| formula | symmetry | functional | result |
|---|---|---|---|
| trigonal PtZnGe2 | P-3m1 | PBE | conventional cell volume 74.71 Å³; number of formula units Z 1 |
| tetragonal SnFCl | P4/nmm | PBEsol | conventional cell volume 114.2 Å³; number of atoms in the cell 6; volume per atom 19.03 Å³ |
| tetragonal V4Pt5Au | P4/mmm | PET-OMat-S (machine-learned potential) | unit cell volume (10 atoms) 147.8 Å³ |
| Zr3NbW2N6 | Cm | PBEsol | unit cell volume 268.4 Å³; number of atoms in the cell 24 |
| tetragonal ScNi2Cu4 | I4/mmm | PBEsol | unit-cell volume (14 atoms) 173.5 Å³ |
| orthorhombic Ta3Nb2Ru3 | Cmmm | PBEsol | unit cell volume 254.3 Å³; number of formula units Z 2 |
| trigonal MgHgSeTe | P3m1 | PBE | volume of the conventional unit cell 129.4 Å³; number of atoms in the cell 4 |
| trigonal HfTa2C3 | P-3m1 | PBEsol | unit cell volume (12 atoms) 136.0 Å³ |
| Sr2Sn | Pnma | r2SCAN+rVV10 | conventional cell volume 451.2 Å³; number of atoms in the cell 12 |
| cubic ZnAu3 | Pm-3m | PBEsol | unit cell volume 65.03 Å³; number of formula units Z 1 |
| GaAl5As6 | C222 | r2SCAN | unit cell volume (24 atoms) 548.8 Å³ |
| B2 MgAg | - | r2SCAN+D3 | unit cell volume (Z = 1) 35.08 Å³ |
| hexagonal Y3N2Cl | P63/mmc | r2SCAN | cell volume V 204.1 Å³; number of formula units Z 2 |
| hexagonal Ta2WCN2 | P-6m2 | PBEsol | unit cell volume 63.88 Å³; number of formula units Z 1 |
| monoclinic Ga4Al2P3Sb3 | Pm | PBEsol | volume of the conventional unit cell 291.4 Å³; number of atoms in the cell 12; volume per atom 24.28 Å³ |
| monoclinic Pb4HgS4Se | Cm | PBEsol | unit cell volume 522.0 Å³; number of formula units Z 2 |
| spinel disodium tungstate | - | PBEsol | volume of the conventional unit cell 759.2 Å³; number of atoms in the cell 56; volume per atom 13.56 Å³ |
| monoclinic MgHg2Zn2O5 | C2/m | MACE-MPA-0 (machine-learned potential) | cell volume 244.9 Å³; number of atoms in the cell 20 |
| orthorhombic Ti2NiB2 | Cmmm | PBEsol | unit cell volume 102.9 Å³; number of formula units Z 2 |
| Rb3AgNa2Li2Te4 | Fmm2 | HSE06 | volume of the unit cell 1623 Å³; number of atoms in the cell 48 |
| K2CaI3Br | Cm | r2SCAN | volume of the conventional unit cell 549.9 Å³; number of formula units Z 2 |
| monoclinic NaLi2Nb3O6 | Cm | r2SCAN+rVV10 | volume of the unit cell 241.6 Å³; number of formula units Z 2 |
| monoclinic CsRb2Hf3Ge3TaO16 | Cm | PBE0 | unit cell volume (52 atoms) 1105 Å³ |
| rhombohedral La4Ce3NdN8 | R-3m | r2SCAN | cell volume V (hexagonal axes, Z = 3) 836.6 Å³; volume per atom 17.43 Å³ |
| monoclinic Fe4Ni5 | C2/m | r2SCAN | volume of the unit cell 201.1 Å³; number of atoms in the cell 18 |
| rhombohedral K4CdAs2 | R-3m | PET-MAD-S 1.6 (machine-learned potential) | unit cell volume (hexagonal axes) 806.3 Å³; number of formula units Z 3 |
| cubic MgPtCuSn | F-43m | PET-OMAD-S (machine-learned potential) | unit-cell volume 258.1 Å³; number of formula units Z 4 |
| trigonal AuCu2 | P-3m1 | PET-OMat-S (machine-learned potential) | cell volume (Z = 1) 42.67 Å³; volume per atom 14.22 Å³ |
| hexagonal YMnCo4 | P-6m2 | r2SCAN | volume of the conventional unit cell 85.56 Å³; number of atoms in the cell 6 |
| Ga4AsBi3 | R3m | PET-MAD-S 1.6 (machine-learned potential) | cell volume V (hexagonal axes, 24 atoms) 713.3 Å³ |
| Ruddlesden-Popper barium orthoplumbate | I4/mmm | SevenNet-l3i5 (machine-learned potential) | unit-cell volume (Z = 2) 259.2 Å³ |
| Co2PtAl3 | P4/mmm | PBEsol | unit cell volume 74.15 Å³; number of formula units Z 1; volume per atom 12.36 Å³ |